Computed values

At the r2SCAN with HSE06 band edges level, Ge vacancy in Dy3CuGeSe7 (P63) (in the growth that favours it most) (remark: further charges may be stable) shows a ΔHf (EF = E_VBM + Eg/2) of 3.01 eV. According to PBE0, cuprite copper(I) oxide ((110) biaxial strain, ε = +2%) has a calculated Eg^dir of 2.721 eV. When unstrained Cu2O (cuprite, Pn-3m) is measured, the band gap is 2.2 eV. At the DD-RSH-CAM level, a substitutional lithium impurity at the strontium site in tetragonal strontium magnesium molybdate (remark: further charges may be stable) shows a (−1/+1) level relative to the valence band maximum of 1.84 eV and a (−1/+1) level's depth below the conduction band minimum of 2.79 eV. At the r2SCAN level, Ni9IrGa2 (P4/mmm, #123) shows a worst-axis ρ0λ of 12.8 ×10⁻¹⁶ Ω m² and a degree of spin polarization of the current of 55 %. According to r2SCAN+rVV10, Sn2BiSbTe5 (R3m) has a lowest optical-branch frequency at the BZ center (negative for an imaginary mode) of 24.58 cm-1. At the r2SCAN level, TaNb2Sn (P42/mmc) shows a superconducting gap parameter Δ of 2.6 meV, a relative spread of SC gap values of 38 %, a London penetration length of 85 nm, a superconducting coherence length of 9.4 nm, a phonon-enhanced Sommerfeld coefficient of 26 mJ/(K² mol of formula units) and an electronic density of states N(EF) for both spin directions of 1.14 per eV per atom. At the Eliashberg theory (on r2SCAN's linear response, with PBEsol's spin-orbit correction) level, Ca3Pt7B2 (R-3m, #166) shows a Sommerfeld coefficient γ (r2SCAN, SOC-corrected where applicable) of 6.24 mJ/(mol K²), a r2SCAN superconducting critical temperature from the anisotropic Eliashberg equations with any spin–orbit coupling (SOC) correction applied of 0.0 K, an electron-phonon coupling strength from r²SCAN with any correction for spin-orbit interaction of 0.17, a r2SCAN superconducting transition temperature from isotropic Eliashberg theory including any spin-orbit correction of 0.0 K, a λ × mean-squared phonon energy of 132 meV² and a logarithmic average phonon frequency ω_log in r2SCAN, including any spin-orbit correction of 15.7 meV. At the r2SCAN level, Ag2Ga2Se3S (C2, #5) shows an energy above the convex hull of 2 meV per atom, a cohesive energy of the solid of 3.31 eV atom⁻¹ and a D_calc of 5.42 g/cm^3. At the HSE06+D3(BJ) level, C7H3F2N (P2_1/m, #11) (at 1 GPa) shows an electron effective mass m* of 2.12 m0. According to r2SCAN+rVV10, the (100) surface of AsTe (Fm-3m) (ending in AsTe over AsTe) has an outward relaxation of surface Te atoms relative to the slab center of -0.06 angstrom and an outward relaxation of surface As atoms relative to the slab center of -0.13 angstrom. At the r2SCAN level, a Nb5Mo4Cu(110) slab (P4/mmm, #123) (9.1-Å-thick slab) shows a surface energy of 2.57 J m-2. According to GW (G0W0 from r2SCAN), Al7P3As3Sb (R3m) has a calculated Eg^dir of 1.815 eV. According to r2SCAN, RbK2As (Fm-3m) has a r2SCAN gap without SOC of 1.36 eV. At the r2SCAN level, ordered Sc0.125Ga0.875N (Cm, #8) (remark: signs depend on the cell's orientation) shows a SHG coefficient d11 of 8.05 pm/V, a SHG coefficient d13 of -4.84 pm/V, a SHG coefficient d12 of -4.61 pm/V, a SHG coefficient d32 of 2.97 pm/V, a SHG coefficient d33 of -2.73 pm/V and a SHG coefficient d31 of -0.16 pm/V. At the r2SCAN level, ordered Mg3In0.5Ga0.5 (P4/mmm, #123) shows a bulk modulus K of 46 GPa. According to r2SCAN, BaLa2MgO5 (Immm, #71) has an electron effective mass m* of 0.92 m0. At the r2SCAN level, LuAgSn (P-62m) shows an absorptive part of the interband relative permittivity at 3 eV of 19 and an absorptive part of the interband relative permittivity at 5 eV of 6.7. According to r2SCAN, ordered Mg0.5Cd0.5S (R-3m, #166) has a phonon free energy at 50 K of 33 meV per atom, a phonon free energy at 100 K of 30 meV per atom, a phonon free energy at 200 K of 13 meV per atom, a phonon free energy at 298 K of -15 meV per atom, a phonon free energy at 600 K of -143 meV per atom and a phonon free energy at 1000 K of -372 meV per atom. According to r2SCAN+U, Hg3CrO5 (Pca2_1, #29) has a mercury 5d occupation number per atom of 9.8, a DOS-weighted average of E − E_VBM over occupied Hg 5d states of -5.24 eV, a chromium 3d occupation number per atom of 3.9, a DOS-weighted average of E − E_VBM over occupied Cr 3d states of -4.09 eV, an oxygen 2p occupation number per atom of 4.8 and a DOS-weighted average of E − E_VBM over occupied O 2p states of -2.68 eV. At the r2SCAN+rVV10 level, Mg5Al(OH)13·4H2O (P1, #1) shows an energy above the convex hull of 24 meV per atom, a cohesive energy of the solid of 4.16 eV atom⁻¹ and a D_calc of 2.00 g/cm^3. According to AM05, Mg3Zn2Se2Te3 (Imm2, #44) has a calculated band gap Eg of 1.79 eV. According to LDA, chromium difluoride (P2_1/c, #14) has a formation enthalpy of -2.18 eV atom⁻¹. In the lab, CrF2 (P21/c) shows a formation enthalpy of -778.2 kJ/mol (298.15 K). According to HSE06, the complex formed by a substitutional oxygen impurity at the fluorine site and a substitutional sodium impurity at the calcium site in fluorite calcium fluoride (remark: the host may rearrange around Na_Ca–O_F(0)) has a M_tot (q = 0) of 0 Bohr magnetons. At the r2SCAN+U level, the (2-1-12) surface of SrMoAsO6 (P312) (ending in O over O, O and SrMoAs) shows a magnetic moment within the atomic spheres of the uppermost Mo atoms of 0.00 Bohr magnetons.